1. ordered AlAs0.5Sb0.5 (P-4m2): GGA-PBEsol volume of the unit cell (4 atoms) 103.5 Å³
2. HgBe4S2Te3 (R3m): MACE-MPA-0 (machine-learned potential) (remark: doubtful: it relaxed to a cell whose proportions differ from the given one's by over 8%) volume of the unit cell (hexagonal axes, Z = 3) 643.0 Å³
3. PbIn3F5 (R32): optB86b-vdW volume of the unit cell (hexagonal axes) 478.2 Å³, number of formula units Z 3
4. MgBeSe2 (I-42d): HSE volume of the unit cell (Z = 4) 341.3 Å³
5. La8InAl2 (Immm): r²SCAN volume of the unit cell (Z = 2) 704.2 Å³
6. WMoIrCu (Pmmm): HSE12 volume of the unit cell (4 atoms) 56.53 Å³, volume per atom 14.13 Å³
7. AmS2O9 (P-1): r²SCAN volume of the unit cell 334.6 Å³, number of atoms in the cell 24
8. melilite-type Sr2Al2SiO7: r²SCAN volume of the unit cell 322.1 Å³, number of atoms in the cell 24
9. NiAs-type chromium(II) telluride: r²SCAN volume of the unit cell (Z = 2) 94.99 Å³, volume per atom 23.75 Å³
10. BaSrRh6Zn4 (P6/mmm): PET-OMat-S (machine-learned potential) volume of the unit cell (12 atoms) 219.5 Å³, volume per atom 18.29 Å³
11. Hf2V3Mn (R-3m): r2SCAN+rVV10 volume of the unit cell (hexagonal axes) 276.7 Å³, number of atoms in the cell 18
12. ThCoGa4 (Cmcm): r²SCAN volume of the unit cell (Z = 4) 423.5 Å³, volume per atom 17.65 Å³
13. MgOsO3 (R-3c): AM05 volume of the unit cell (hexagonal axes, Z = 6) 308.9 Å³
14. β-cobalt metal: GGA-PBEsol volume of the unit cell (4 atoms) 42.03 Å³
15. TaNbAl6 (C2/m): GGA-PBEsol volume of the unit cell 250.6 Å³, number of formula units Z 2
16. AgTaF6 (P42/mcm): PET-MAD-S 1.6 (machine-learned potential) volume of the unit cell (16 atoms) 233.8 Å³